Compound	Space group	Method	Result
monoclinic Cs4HBr2F	P2/m	r2SCAN+rVV10	average QTAIM charge of Cs 0.82 e; average QTAIM charge of H -0.76 e; average QTAIM charge of Br -0.82 e; average QTAIM charge of F -0.89 e
monoclinic LaAgP4O12	P21/c	r²SCAN	average QTAIM charge of Ag 0.76 e; average QTAIM charge of La 2.38 e; average QTAIM charge of P 3.88 e; average QTAIM charge of O -1.55 e
orthorhombic BaTb2NiO5	Immm	r2SCAN+U	average QTAIM charge of Ba 1.55 e; average QTAIM charge of Tb 2.13 e; average QTAIM charge of Ni 1.25 e; average QTAIM charge of O -1.41 e
orthorhombic Ba6Ag5Sn	Immm	r²SCAN	average QTAIM charge of Ba 1.15 e; average QTAIM charge of Ag -1.06 e; average QTAIM charge of Sn -1.62 e
Mn2Co6C	Fm-3m	r²SCAN	average QTAIM charge of Mn 0.62 e; average QTAIM charge of Co -0.03 e; average QTAIM charge of C -1.06 e
tetragonal ZrIn5	P4/mmm	r²SCAN	average QTAIM charge of Zr 0.82 e; average QTAIM charge of In -0.16 e
orthorhombic TaWO4	Cmmm	r2SCAN+U	average QTAIM charge of Ta 3.02 e; average QTAIM charge of W 2.13 e; average QTAIM charge of O -1.29 e
tetragonal LaPdCuGe2	P4/nmm	r²SCAN	average QTAIM charge of La 1.59 e; average QTAIM charge of Pd -0.85 e; average QTAIM charge of Cu -0.21 e; average QTAIM charge of Ge -0.26 e
monoclinic Y2Mn4Co3C3	C2/c	r²SCAN	average QTAIM charge of Y 1.69 e; average QTAIM charge of Mn 0.72 e; average QTAIM charge of Co -0.59 e; average QTAIM charge of C -1.49 e
orthorhombic Tm4Zn5Ge6	Cmc21	r²SCAN	average QTAIM charge of Tm 1.60 e; average QTAIM charge of Zn 0.12 e; average QTAIM charge of Ge -1.17 e
NaIF4	I4/mcm	r²SCAN	average QTAIM charge of Na 0.93 e; average QTAIM charge of I 1.92 e; average QTAIM charge of F -0.71 e
Ag2HgSiTeSe3	Cm	r2SCAN+rVV10	average QTAIM charge of Ag 0.29 e; average QTAIM charge of Hg 0.37 e; average QTAIM charge of Si 1.88 e; average QTAIM charge of Te -0.31 e; average QTAIM charge of Se -0.84 e
orthorhombic La4InGe3	Pmm2	r²SCAN	average QTAIM charge of La 1.26 e; average QTAIM charge of In -1.03 e; average QTAIM charge of Ge -1.34 e
trigonal CsSb(AsO4)2	P-3	r²SCAN	average QTAIM charge of Cs 0.92 e; average QTAIM charge of Sb 3.20 e; average QTAIM charge of As 2.85 e; average QTAIM charge of O -1.23 e
monoclinic NaPb2LaI8	P2/m	r2SCAN+rVV10	average QTAIM charge of Na 0.87 e; average QTAIM charge of Pb 1.04 e; average QTAIM charge of La 1.89 e; average QTAIM charge of I -0.60 e
orthorhombic Rb2Li14Hf3O14	Immm	r²SCAN	average QTAIM charge of Rb 0.82 e; average QTAIM charge of Li 0.88 e; average QTAIM charge of Hf 2.63 e; average QTAIM charge of O -1.56 e
monoclinic SrSe2F10	C2/c	r2SCAN+rVV10	average QTAIM charge of Sr 1.78 e; average QTAIM charge of Se 2.45 e; average QTAIM charge of F -0.67 e
triclinic LiClF	P-1	r2SCAN+rVV10	average QTAIM charge of Li 0.91 e; average QTAIM charge of Cl -0.03 e; average QTAIM charge of F -0.88 e
monoclinic Rh6PtZn	C2/m	r²SCAN	average QTAIM charge of Rh -0.03 e; average QTAIM charge of Pt -0.31 e; average QTAIM charge of Zn 0.51 e
LaNiAu2	Cmcm	r²SCAN	average QTAIM charge of La 1.59 e; average QTAIM charge of Ni -0.07 e; average QTAIM charge of Au -0.76 e
RbOs2O6 beta-pyrochlore	-	r²SCAN	average QTAIM charge of Rb 0.92 e; average QTAIM charge of Os 2.52 e; average QTAIM charge of O -0.99 e
orthorhombic Sr2PtAl	Amm2	r²SCAN	average QTAIM charge of Sr 1.29 e; average QTAIM charge of Pt -2.74 e; average QTAIM charge of Al 0.17 e
Na2ScF5	Cmcm	r²SCAN	average QTAIM charge of Na 0.91 e; average QTAIM charge of Sc 2.25 e; average QTAIM charge of F -0.81 e
monoclinic SmCdB5O10	P21/c	r²SCAN	average QTAIM charge of Sm 2.32 e; average QTAIM charge of Cd 1.41 e; average QTAIM charge of B 2.43 e; average QTAIM charge of O -1.59 e